formula, space group, functional, result
Ni₃B, No. 82, r²SCAN, nearest neighbours (Ni–B) 2.04 Å
Sn₂InSe₃, No. 71, r²SCAN+rVV10, reflectance (450 nm) 58 %; reflectance (550 nm) 58 %; reflectance (633 nm) 54 %; reflectance (650 nm) 53 %
Pt₃Hf₂Mg₂, No. 166, r²SCAN, highest NQR line (Hf) 416 MHz
MgGeP2, P-4m2, r²SCAN, static dielectric constant 11.2
SnPuNa₂S₄, No. 10, r²SCAN, net magnetic moment 0.00 μB per atom
LaY2Pt2, P4/mbm, r²SCAN, absorption of a small sphere in water (400 to 700 nm) 21 μm²/μm³; absorption of a small sphere in water (700 to 1350 nm) 5.3 μm²/μm³
AuIr₂La₅, No. 140, r²SCAN, net magnetic moment 0.10 μB per atom
WCePbO₆, No. 163, r²SCAN, electron density of states mass 36 m_e; effective density of conduction states at 300 K 5.5e+21 per cm³; distance to the next conduction band 0.00 eV; hole mass 0.76 m_e; hole density of states mass 0.74 m_e; effective density of valence states at 300 K 1.6e+19 per cm³